| Compound | Case | Method | Bilayer E_bind per unit area [J/m²] |
|---|---|---|---|
| cadmium dibromide | freestanding sheet, bilayer, one layer rotated by 180°, Br directly above Cd | rev-vdW-DF2 | 0.188 |
| nickel(IV) oxide | freestanding sheet, two stacked monolayers, same orientation, oxygen above deeper-lying oxygen | rVV10 | 0.387 |
| InGaSSe₂ | freestanding sheet, parallel-stacked bilayer, Se on top of Se | r2SCAN+D3(BJ) | 0.173 |
| GeP | sheet, two layers, turned 180°, P over Ge | MACE-MPA-0+D3(BJ) (machine-learned potential) | 0.483 |
| PbZnSeTe | freestanding sheet, 180°-twisted bilayer with Se in the hollow position | rVV10 | 0.343 |